SrP (P-62m, no. 189) by DFT-r2SCAN → cell volume (Z = 6) 341.9 Å³, volume per atom 28.49 Å³
TiNbMoAl (P4mm, no. 99) by DFT-HSE06 → cell volume 65.09 Å³, number of formula units Z 1
kieserite-type MnSeO4·H2O by r2SCAN+U → cell volume 415.8 Å³, number of formula units Z 4
Tb6Y4CoAl3 (P63/mmc, no. 194) by DFT-PBE → cell volume 756.8 Å³, number of atoms in the cell 28, volume per atom 27.03 Å³
ZrW17Se36 (P-6m2, no. 187) by r2SCAN+rVV10 → cell volume 1125 Å³, number of atoms in the cell 54
LaRh2Cu3 (P6/mmm, no. 191) by DFT-r2SCAN → cell volume (6 atoms) 95.88 Å³
α′-CoFe by DFT-PBE → cell volume (Z = 1) 22.94 Å³, volume per atom 11.47 Å³
C8H10Sb2 (P21/c) by CHGNet 0.3.0+D3(BJ) (machine-learned potential) (remark: doubtful: it relaxed to a cell whose proportions differ from the given one's by over 8%) → cell volume (40 atoms) 381.5 Å³
BiMoO4 (P-1) by DFT-r2SCAN → cell volume (12 atoms) 170.0 Å³
Pb2Sn2Se2TeS (Pmm2, no. 25) by DFT-r2SCAN → cell volume (8 atoms) 234.8 Å³
B2 nickel monoaluminide by DFT-PBE → cell volume (Z = 1) 24.23 Å³
Ba4ZnScRuMoO12 (Pmmn, no. 59) by HSE06+D3 → cell volume (40 atoms) 518.4 Å³
BaSb2O6 (barium metaantimonate) (P-31m, no. 162) by r2SCAN+rVV10 → cell volume 140.8 Å³, number of formula units Z 1, volume per atom 15.64 Å³
CaInSn (P63mc, no. 186) by DFT-r2SCAN → cell volume (Z = 2) 178.1 Å³
Mg5In3 (Cmmm, no. 65) by optB86b-vdW → cell volume (Z = 2) 363.2 Å³
ZnTlInSnP4 (I-4, no. 82) by DFT-HSE06 → cell volume 393.2 Å³, number of formula units Z 2
PdAuZnGa (P4/nmm, no. 129) by DFT-PBE → cell volume 125.5 Å³, number of formula units Z 2
GeV2O7 (P21/c, no. 14) by r2SCAN+rVV10 → cell volume 242.4 Å³, number of formula units Z 2
SnCdSe2 (P4/mmm, no. 123) by DFT-PBEsol → cell volume 96.30 Å³, number of atoms in the cell 4
WB4 (tungsten tetraboride) (P63/mmc, no. 194) by DFT-r2SCAN → cell volume (10 atoms) 82.60 Å³, volume per atom 8.260 Å³
PtTeSe (P3m1, no. 156) by vdW-DF3-opt2 → cell volume 67.53 Å³, number of atoms in the cell 3
AgAlS2 (silver thioaluminate) (P-4m2, no. 115) by DFT-PBEsol → cell volume 82.69 Å³, number of atoms in the cell 4
Os2BSb (P21, no. 4) by RPBE → cell volume 135.2 Å³, number of formula units Z 2, volume per atom 16.90 Å³
B2 YIr (Pm-3m, no. 221) by DFT-r2SCAN → cell volume (2 atoms) 39.92 Å³
SrZn2Sb2 (P-3m1) by DFT-r2SCAN → cell volume 136.3 Å³, number of formula units Z 1
FeAl6Ge2 (P-62m, no. 189) by DFT-r2SCAN → cell volume (Z = 1) 142.1 Å³
TaNb2VO10 (Pm) by DFT-r2SCAN → cell volume (Z = 1) 188.7 Å³
Rb2PtTe2 (Immm, no. 71) by DFT-r2SCAN → cell volume 353.8 Å³, number of atoms in the cell 10
L11 NiCu by optB88-vdW → cell volume (hexagonal axes) 67.55 Å³, number of atoms in the cell 6
MnHfCl6 (R-3) by r2SCAN+U+rVV10 → cell volume (hexagonal axes) 568.1 Å³, number of formula units Z 3
Pb2PtO6 (Pnnm, no. 58) by DFT-r2SCAN → cell volume (18 atoms) 249.7 Å³
CuCo2Ni2 (C2/m, no. 12) by DFT-PBEsol → cell volume 105.5 Å³, number of formula units Z 2